* 1L-BiOBr/In(001): r2SCAN+rVV10 with HSE06 band edges (remark: this method failed a lab check: a barrier's change between two contacts, against spectra) barrier height Φ_Bp 3.46 eV
* crystalline Hf3TaC4/HfO2 gate stack, interfacial oxygen 2 nm⁻²: r2SCAN with HSE06 band edges (remark: a learned potential made the glass; doubtful) barrier height Φ_Bp 3.024 eV
* Au3Pd/ZrO2 gate stack: r2SCAN with HSE06 band edges (remark: a learned potential made the glass; doubtful) barrier height Φ_Bp 2.92 eV
* Lu3Au/HfO2 gate stack: r2SCAN with HSE06 band edges (remark: a learned potential made the glass; doubtful) barrier height Φ_Bp 4.549 eV
* crystalline TiN/ZrO2 gate stack, interfacial oxygen 7 nm⁻²: r2SCAN with HSE06 band edges (remark: a learned potential made the glass; doubtful) barrier height Φ_Bp 2.879 eV
* largely disordered BeMo/ZrO2 gate stack, interfacial oxygen 2 nm⁻²: r2SCAN with HSE06 band edges (remark: a learned potential made the glass; doubtful) barrier height Φ_Bp 4.001 eV
* crystalline Ir3W on amorphous HfO2 with 7 O/nm² between them: r2SCAN with HSE06 band edges (remark: a learned potential made the glass; doubtful) barrier height Φ_Bp 2.32 eV
* Mg0.7Al0.3O1.15 on top of GaN: r2SCAN with hybrid band edges (remark: a learned potential made the glass) valence band offset (hole barrier) 1.498 eV
* crystalline Ti3ZrN4/HfO2 gate stack, interfacial oxygen 7 nm⁻²: r2SCAN with HSE06 band edges (remark: a learned potential made the glass; doubtful) barrier height Φ_Bp 2.845 eV
* Al3Sr/ZrO2 gate stack: r2SCAN with HSE06 band edges (remark: a learned potential made the glass; doubtful) barrier height Φ_Bp 4.31 eV
* BaHf/Al2O3 gate stack: r2SCAN with HSE06 band edges (remark: a learned potential made the glass; doubtful) barrier height Φ_Bp 5.10 eV
* Hf0.8In0.2O1.9 on top of GaN: r2SCAN with hybrid band edges (remark: a learned potential made the glass) valence band offset (hole barrier) 1.188 eV
* crystalline V3TiN4/ZrO2 gate stack, interfacial oxygen 7 nm⁻²: r2SCAN with HSE06 band edges (remark: a learned potential made the glass; doubtful) barrier height Φ_Bp 3.733 eV
* SnxHf1−xO2 (x = 0.8) on top of 4H-SiC: r2SCAN with hybrid band edges (remark: a learned potential made the glass) valence band offset (hole barrier) 2.307 eV
* Al3W/ZrO2 gate stack: r2SCAN with HSE06 band edges (remark: a learned potential made the glass; doubtful) barrier height Φ_Bp 4.238 eV
* In2AsP(001) contacted by Au3Zn: r2SCAN with HSE06 band edges (remark: this method failed its lab check) barrier height Φ_Bp 0.66 eV
* 1L-PbI2/Rh(110): r2SCAN+rVV10 with HSE06 band edges (remark: the sheet didn't stay whole; this method failed a lab check: a barrier's change between two contacts, against spectra) barrier height Φ_Bp 1.652 eV
* amorphous Si0.7Ca0.3O1.7 on GaN: r2SCAN with hybrid band edges (remark: a learned potential made the glass) valence band offset (hole barrier) 2.02 eV
* Pt3Sb/Al2O3 gate stack: r2SCAN with HSE06 band edges (remark: a learned potential made the glass; doubtful) barrier height Φ_Bp 3.395 eV
* Cd/SiO2 gate stack: r2SCAN with HSE06 band edges (remark: a learned potential made the glass; doubtful) barrier height Φ_Bp 5.425 eV
* crystalline MoRu/HfO2 gate stack, interfacial oxygen 7 nm⁻²: r2SCAN with HSE06 band edges (remark: a learned potential made the glass; doubtful) barrier height Φ_Bp 3.119 eV
* amorphous Ti0.8Al0.2O1.9 on GaAs: r2SCAN with hybrid band edges (remark: a learned potential made the glass; this method failed its lab check) valence band offset (hole barrier) 2.652 eV
* Si0.6Mg0.4O0.97N0.42 on top of GaN: r2SCAN with hybrid band edges (remark: a learned potential made the glass) valence band offset (hole barrier) 0.312 eV